First-principles data

Crystal, Functional, Slope of the stacking-fault energy [mJ/m² per at.%], Stacking-fault energy of the pure metal [mJ/m²], Volume added per dissolved atom [Å³]
dilute alloy of Re in Cu, DFT (r2SCAN), -1.22, 51.1, 4.50
P in Ti, DFT (r2SCAN), -33.573, 349.498, -9.820